| formula | space group | functional | result |
|---|---|---|---|
| Hf4C2AsP | No. 187 | r2SCAN | field gradient Vzz (C) 0.18 ×10²¹ V/m²; field gradient's asymmetry (C) 0.00; field gradient Vzz (As) -1.41 ×10²¹ V/m²; field gradient's asymmetry (As) 0.00; quadrupole coupling size (As) 10.6 MHz; highest NQR line (As) 5.32 MHz |
| Sr6RhCu | P-31c | r2SCAN | field gradient Vzz (Cu) 0.63 ×10²¹ V/m²; field gradient's asymmetry (Cu) 0.00; quadrupole coupling size (Cu) 3.36 MHz; highest NQR line (Cu) 1.68 MHz |
| Cs3NaRe6(CN)6S8 | Pmna | r2SCAN | field gradient Vzz (Na) 1.93 ×10²¹ V/m²; field gradient's asymmetry (Na) 0.16; quadrupole coupling size (Na) 4.85 MHz; highest NQR line (Na) 2.44 MHz |
| La6Co3Cu | P21/m | r2SCAN | field gradient Vzz (Cu) -1.13 ×10²¹ V/m²; field gradient's asymmetry (Cu) 0.99; quadrupole coupling size (Cu) 6.00 MHz; highest NQR line (Cu) 3.46 MHz |
| NiPu2ZrS5 | No. 36 | r2SCAN | field gradient Vzz (Ni) 2.68 ×10²¹ V/m²; field gradient's asymmetry (Ni) 0.36; quadrupole coupling size (Ni) 10.5 MHz; highest NQR line (Ni) 5.36 MHz; field gradient Vzz (Zr) -4.03 ×10²¹ V/m²; field gradient's asymmetry (Zr) 0.79 |
| silver bismuth selenide (AgBiSe2) | No. 141 | r2SCAN+rVV10 | field gradient Vzz (Se) 13.6 ×10²¹ V/m²; field gradient's asymmetry (Se) 0.78 |
| CaInGa6 | No. 25 | r2SCAN | field gradient Vzz (Ca) 1.02 ×10²¹ V/m²; field gradient's asymmetry (Ca) 0.25; quadrupole coupling size (Ca) 1.00 MHz; highest NQR line (Ca) 0.213 MHz; field gradient Vzz (In) 3.08 ×10²¹ V/m²; field gradient's asymmetry (In) 0.60 |
| LaCoGa3 | No. 107 | r2SCAN | field gradient Vzz (La) 7.86 ×10²¹ V/m²; field gradient's asymmetry (La) 0.01; quadrupole coupling size (La) 39.1 MHz; highest NQR line (La) 8.39 MHz; field gradient Vzz (Co) 2.21 ×10²¹ V/m²; field gradient's asymmetry (Co) 0.22 |
| BaEuZn2O2Se2 | P3m1 | r2SCAN | field gradient Vzz (Ba) 9.82 ×10²¹ V/m²; field gradient's asymmetry (Ba) 0.00; quadrupole coupling size (Ba) 56.0 MHz; highest NQR line (Ba) 28.0 MHz; field gradient Vzz (Eu) 19.4 ×10²¹ V/m²; field gradient's asymmetry (Eu) 0.00 |
| CsCr(PO4)2 | C2/m | r2SCAN+U | field gradient Vzz (Cs) -4.36 ×10²¹ V/m²; field gradient's asymmetry (Cs) 0.79; quadrupole coupling size (Cs) 0.361 MHz; highest NQR line (Cs) 0.072 MHz; field gradient Vzz (Cr) -4.94 ×10²¹ V/m²; field gradient's asymmetry (Cr) 0.63 |
| SrFe4As12 | No. 204 | r2SCAN | field gradient Vzz (As) -18.5 ×10²¹ V/m²; field gradient's asymmetry (As) 0.40; quadrupole coupling size (As) 139 MHz; highest NQR line (As) 71.3 MHz |
| Ca4MgZn3 | R-3m | r2SCAN | field gradient Vzz (Mg) -0.29 ×10²¹ V/m²; field gradient's asymmetry (Mg) 0.00; quadrupole coupling size (Mg) 1.39 MHz; highest NQR line (Mg) 0.417 MHz |
| Ag5ZnGa2 | Pbam | r2SCAN | field gradient Vzz (Zn) -1.86 ×10²¹ V/m²; field gradient's asymmetry (Zn) 0.30; quadrupole coupling size (Zn) 5.48 MHz; highest NQR line (Zn) 1.62 MHz; field gradient Vzz (Ga) 0.83 ×10²¹ V/m²; field gradient's asymmetry (Ga) 0.42 |
| BaGaSn3 | I4mm | r2SCAN | field gradient Vzz (Ba) -3.70 ×10²¹ V/m²; field gradient's asymmetry (Ba) 0.00; quadrupole coupling size (Ba) 21.1 MHz; highest NQR line (Ba) 10.6 MHz; field gradient Vzz (Ga) -1.63 ×10²¹ V/m²; field gradient's asymmetry (Ga) 0.00 |
| Pb2LaSbO6 | No. 148 | r2SCAN | field gradient Vzz (Sb) -3.77 ×10²¹ V/m²; field gradient's asymmetry (Sb) 0.00; quadrupole coupling size (Sb) 49.4 MHz; highest NQR line (Sb) 14.8 MHz; field gradient Vzz (O) 6.10 ×10²¹ V/m²; field gradient's asymmetry (O) 0.57 |
| Ba2CuAu6Ga | No. 166 | r2SCAN | field gradient Vzz (Ba) -2.13 ×10²¹ V/m²; field gradient's asymmetry (Ba) 0.00; quadrupole coupling size (Ba) 12.2 MHz; highest NQR line (Ba) 6.08 MHz; field gradient Vzz (Cu) -3.47 ×10²¹ V/m²; field gradient's asymmetry (Cu) 0.00 |
| Ba2SrZn | No. 99 | r2SCAN | field gradient Vzz (Sr) 1.70 ×10²¹ V/m²; field gradient's asymmetry (Sr) 0.00; quadrupole coupling size (Sr) 12.5 MHz; highest NQR line (Sr) 2.08 MHz; field gradient Vzz (Zn) 1.24 ×10²¹ V/m²; field gradient's asymmetry (Zn) 0.00 |
| Hf2WAl | P4/mmm | r2SCAN | field gradient Vzz (Al) -0.66 ×10²¹ V/m²; field gradient's asymmetry (Al) 0.00; quadrupole coupling size (Al) 2.34 MHz; highest NQR line (Al) 0.703 MHz |
| Pb3Zn3PoO6(PO4)2 | No. 150 | r2SCAN | field gradient Vzz (Pb) -28.6 ×10²¹ V/m²; field gradient's asymmetry (Pb) 0.61; field gradient Vzz (Zn) -5.17 ×10²¹ V/m²; field gradient's asymmetry (Zn) 0.45; quadrupole coupling size (Zn) 15.3 MHz; highest NQR line (Zn) 4.42 MHz |
| Tl2AuBr5 | No. 12 | r2SCAN+rVV10 | field gradient Vzz (Tl) -6.79 ×10²¹ V/m² |
| Nb5Co4P4 | No. 87 | r2SCAN | field gradient Vzz (Co) -1.83 ×10²¹ V/m²; field gradient's asymmetry (Co) 0.69; quadrupole coupling size (Co) 18.6 MHz; highest NQR line (Co) 3.78 MHz; field gradient Vzz (P) -1.16 ×10²¹ V/m²; field gradient's asymmetry (P) 0.68 |
| Ce2Hf2O5S2 | No. 139 | r2SCAN | field gradient Vzz (Hf) 11.9 ×10²¹ V/m²; field gradient's asymmetry (Hf) 0.04; quadrupole coupling size (Hf) 972 MHz; highest NQR line (Hf) 208 MHz; field gradient Vzz (S) 0.35 ×10²¹ V/m²; field gradient's asymmetry (S) 0.45 |
| NaAgCaBr4 | No. 74 | r2SCAN+rVV10 | field gradient Vzz (Na) 0.30 ×10²¹ V/m²; field gradient's asymmetry (Na) 0.43; quadrupole coupling size (Na) 0.750 MHz; highest NQR line (Na) 0.386 MHz; field gradient Vzz (Ag) -3.39 ×10²¹ V/m²; field gradient's asymmetry (Ag) 0.56 |
| Cs2PtU3O12 | R-3m | r2SCAN | field gradient Vzz (Cs) 1.04 ×10²¹ V/m²; field gradient's asymmetry (Cs) 0.00; quadrupole coupling size (Cs) 0.087 MHz; highest NQR line (Cs) 0.019 MHz; field gradient Vzz (U) 14.4 ×10²¹ V/m²; field gradient's asymmetry (U) 0.54 |